According to r2SCAN+U, LaGdCuO4 (space group Pbcm) has a lowest optical phonon frequency at Γ of -54 cm^-1.
At the r2SCAN+rVV10 level, AgInGeSe4 (space group I-4) shows a lowest optical phonon frequency at Γ of 46 cm^-1 and a highest phonon frequency of 289.2 cm^-1.
According to r2SCAN+rVV10, stannite Cu2ZnSiTe4 (space group I-42m) has a lowest optical phonon frequency at Γ of 55 cm^-1, a maximum zone-center phonon frequency with LO-TO splitting of 358 cm^-1 and a reciprocal effective permittivity for polarons (1/ε∞ − 1/ε0) of 0.0110.